| formula | symmetry | functional | remark | ΔHf [eV per atom] |
|---|---|---|---|---|
| Ag5O10P2 | P-1 | DFT (r2SCAN) | - | -1.1 |
| Al2Ti2C3 | C2/m | OFR2 | - | -0.4 |
| CrBO3 | R-3c | r2SCAN+U | - | -2.5 |
| Pb2BeMgAs4 | I-4 | rSCAN | - | -0.2 |
| AgScTe2 | P-3m1 | DFT (PBEsol) | - | -0.8 |
| KTlCaCl4 | I4mm | r2SCAN+rVV10 | - | -2.2 |
| PtGe2SSe2 | P3m1 | DFT (PBEsol) | - | -0.2 |
| PbRb2Te2 | Ibam | AM05 | doubtful: it includes the strain energy of another functional's geometry | -0.8 |
| CdAgCsTe2 | I-4m2 | hybrid DFT (HSE06) | - | -0.7 |
| Ag2MgSiTe4 | I-42m | r2SCAN+rVV10 | - | -0.3 |
| BaPtP2O8 | C2/m | r2SCAN+rVV10 | - | -2.3 |
| Ba3Ge2B6O16 | P-1 | DFT (r2SCAN) | - | -2.7 |
| Ir8BaP4 | I4/m | DFT (r2SCAN) | - | -0.6 |
| In2AsP | P-4m2 | B3LYP | - | -0.4 |
| MoNa4O5 | P-1 | DFT (r2SCAN) | - | -2.1 |
| AsSeBr | P3m1 | HSE06+D3(BJ) | doubtful: it includes the strain energy of another functional's geometry | -0.3 |